DFT results

formula; symmetry; case; theory; remark; result
Mg5CdO6; C2/m; -; r2SCAN meta-GGA; -; magnetic moment per atom 0.0 μB per atom
HfZrAs2; P63mc; -; r2SCAN meta-GGA; -; "reflectivity for light of wavelength 450 nm 38 %; reflectivity for light of wavelength 550 nm 47 %; reflectivity for light of wavelength 633 nm 54 %; reflectivity for light of wavelength 650 nm 54 %"
BaCa; P63/mmc; -; MS-B86bl; -; "electronic DOS in a window of about ±0.2 eV centered on the Fermi energy 1.304 states/eV per atom; mean Fermi velocity ⟨vF⟩ 2.501 10⁵ m/s"
monolayer SnSe2 on Os(10-10); -; -; r2SCAN+rVV10 with HSE06 band edges; "the sheet didn't stay whole; this method failed a lab check: a barrier's change between two contacts, against spectra"; "barrier height ΦBn 0.349 eV; barrier height ΦBp 1.09 eV"
Bi2InS4F; C2/m; holes; r2SCAN + spin-orbit coupling; -; "absolute Seebeck coefficient S(T = 600 K) at doping level N = 1e+18 cm⁻³ 756 uV/K; absolute Seebeck coefficient S(T = 600 K) at doping level N = 1e+19 cm⁻³ 558 uV/K; absolute Seebeck coefficient S(T = 600 K) at doping level N = 1e+20 cm⁻³ 361 uV/K; absolute Seebeck coefficient S(T = 600 K) at doping level N = 1e+21 cm⁻³ 175 uV/K"
Pb2CdHgSe4; I-42m; -; DFT-LDA; -; E_f -0.3 eV atom⁻¹
brownmillerite-type Sr2In2O5; -; -; r2SCAN meta-GGA; -; "elastic tensor component C11 161 GPa; elastic tensor component C12 91.7 GPa; elastic tensor component C13 76.3 GPa; elastic tensor component C22 185 GPa; elastic tensor component C23 72.0 GPa; elastic tensor component C33 174 GPa"
Cs2Cu2Sb2Se5; P-1; -; r2SCAN+rVV10; -; "density-of-states mass of conduction electrons 2.4 m_0; CB effective density of states at room temperature 9.1e+19 per cm³; energy separation between the two lowest conduction bands 0.12 eV; hole effective mass 1.4 m_0; valence band DOS mass 3.6 m_0; effective valence band density of states (300 K) 1.7e+20 per cm³"